DFT results

PET-OMAD-S (machine-learned potential) run on AlInGa2S6 in R3 finished: unit cell volume (hexagonal axes) = 562.0 Å³, number of formula units Z = 3
PET-OMat-S+D3(BJ) (machine-learned potential) run on LaAsO4 in I41/amd finished: cell volume (24 atoms) = 361.6 Å³
vdW-DF-cx run on Zn2PbP2 in P-4m2 finished: unit cell volume = 97.02 Å³, number of atoms in the cell = 5
PET-OMat-S (machine-learned potential) run on Pt3Al2 in P63/mmc finished: conventional cell volume = 338.5 Å³, number of formula units Z = 4
r²SCAN run on TcAsP3 in P-1 finished: unit cell volume = 167.3 Å³, number of formula units Z = 2
r2SCAN+rVV10 run on MnGe2Se4 in R-3m finished: volume of the conventional unit cell (hexagonal axes) = 457.8 Å³, number of formula units Z = 3
r2SCAN+rVV10 run on Sc7In3S12 in C2/m finished: unit cell volume = 952.2 Å³, number of formula units Z = 2
Stillinger-Weber (force field) run on HgCdS2 in P3m1 finished: unit cell volume = 99.94 Å³, number of formula units Z = 1
r²SCAN run on Ni3ZnGa2 in P-3m1 finished: unit cell volume (6 atoms) = 70.86 Å³
TPSS run on Mg4Bi2O in I4/mmm finished: volume of the conventional unit cell (Z = 2) = 290.7 Å³
r2SCAN+rVV10 run on TlAuUSe3 in Cmcm finished: cell volume = 635.0 Å³, number of atoms in the cell = 24
optB86b-vdW run on RhP2 in Pa-3 finished: cell volume V = 183.6 Å³, number of atoms in the cell = 12, volume per atom = 15.30 Å³
PBEsol run on ScBiO3 in Pm-3m finished: unit cell volume (Z = 1) = 65.34 Å³
r²SCAN run on Sc2Cu3Ag in P4mm finished: unit cell volume = 94.74 Å³, number of formula units Z = 1
r²SCAN run on Sc2AlN3 in I4/mmm finished: unit-cell volume (12 atoms) = 125.9 Å³
PBEsol run on Nb4RuIrCo6 in P2/m finished: cell volume V = 156.2 Å³, number of formula units Z = 1
PBEsol run on CaMgSbH in P4/nmm finished: cell volume V = 162.0 Å³, number of formula units Z = 2, volume per atom = 20.25 Å³
r²SCAN run on zincblende AlP finished: cell volume (Z = 4) = 164.6 Å³
r2SCANh run on La8Ga15SbO36 in Cm finished: volume of the conventional unit cell (Z = 2) = 1582 Å³
MS2 run on BaFe2ZrO6 in P4/mmm (remark: doubtful) finished: unit cell volume = 106.3 Å³, number of atoms in the cell = 10
HSE06 run on Pt4Ni3PdAu4Ga4 in I4mm finished: cell volume (Z = 2) = 464.4 Å³, volume per atom = 14.51 Å³
r²SCAN run on ZrGe2 in Cmcm finished: unit cell volume (Z = 4) = 219.1 Å³, volume per atom = 18.26 Å³
r²SCAN run on SrPt2Ge2 in I4/mmm finished: cell volume (Z = 2) = 200.8 Å³
r²SCAN run on SrZnGa3 in I4mm finished: volume of the conventional unit cell = 204.1 Å³, number of formula units Z = 2